LaMnAl₄ in Cmcm by r²SCAN => total magnetic moment 0.00 μB per formula unit
CsMoBr6 in R-3m by r2SCAN+U+rVV10 (remark: the magnetic order is undecided) => total magnetic moment per formula unit 1.00 Bohr magnetons
VTe₂ in P6̄m2 by r2SCAN+rVV10 => magnetic moment per formula unit 0.00 μB
GeSi₂O₆ in P4₂/mnm by r²SCAN => magnetic moment 0.00 μB/formula unit
Ta₆Co₈Be₁₅ in Fm3̄m by r²SCAN => M_tot 0.00 μB per formula unit
PaV2Ge2C in P4/mmm by r²SCAN (remark: the magnetic order is undecided) => total magnetic moment per formula unit 0.30 Bohr magnetons
Li₂SnSiS₄ in Cm by r2SCAN+rVV10 => net magnetic moment 0.00 μB per formula unit
NiAg₂₇In₄ in Pm3̄m by r²SCAN => net moment per formula unit 0.00 μB
Rb₂PdH₆ in Fm3̄m by r²SCAN => total magnetic moment 0.00 μB/formula unit
PdCrO₂ delafossite by r²SCAN => net moment 0.00 μB/formula unit
Hf₂TiVN₄ in P2/m by GGA-PBEsol (remark: another spin order may be lower) => magnetic moment per formula unit 0.73 μB
FeRh₃Ga₂ in P4/mmm by r²SCAN => total spin moment 4.33 μB/formula unit
GdPdP in Pnma by r²SCAN => magnetic moment per formula unit 7.01 μB
NbBe in Cmcm by r²SCAN => magnetic moment 0.00 μB per formula unit
RhAu₃Sn₄ in P3̄m1 by r2SCAN+rVV10 => M_tot 0.00 μB per formula unit
CaCoF₄ in I4₁/a by r²SCAN (remark: other calculations of this phase find no net moment) => magnetic moment per formula unit 3.0 μB
Cs₃Sc₈Hf₄O₈N₈ in R3̄m by r2SCAN+rVV10 => magnetic moment 0.00 μB per formula unit
TlOCl in Pmmn by vdW-DF3-opt2 => magnetic moment 0.00 μB per formula unit
ThPt₃Al₂ in P6/mmm by r²SCAN => magnetic moment 0.00 μB/formula unit
Ca₅Cu in Pmma by r²SCAN => total magnetic moment per formula unit 0.74 Bohr magnetons
CuIn₂AsTe₂ in Cm by r2SCAN+rVV10 => net magnetic moment 0.00 μB per formula unit
CdZn₂F₆ in R3̄ by r2SCAN+rVV10 => net magnetic moment 0.00 μB/formula unit
RbGeCl3 in P21/m by GGA-PBE => M_tot 0.00 μB per formula unit
Rb₂CrSe₂ in Immm by HSE => magnetic moment 0.00 μB/formula unit